Task: estimate the r²SCAN result for hexagonal MnNiGe in P63/mmc.
Answer: lead of parallel spins over the best other order -17 meV per magnetic atom